With r2SCAN with HSE06 band edges, we obtain for F on O's site in X2-Y2SiO5 (C2/c) (site 8f at 0.09 0.5 0.14, in the growth that favours it most) an E_form (EF at midgap) of 0.17 eV.
Calculations on Mg2O7Ta2 (P-1) with r2SCAN with spin–orbit coupling yield a spin splitting of the valence band of 0.00 meV, a VB spin-splitting coefficient α of 0.00 eV Å, a conduction-band spin splitting of 0.00 meV and a conduction-band spin-splitting constant α of 0.00 eV Å.
With DFT (r2SCAN), we obtain for Ga2Al2GeO8 (C2/m) a formation enthalpy of -2.5 eV per atom.
Calculations on AgCuNi2Pd4 (P4/mmm) with DFT (r2SCAN) yield a formation enthalpy of 0.0 eV per atom.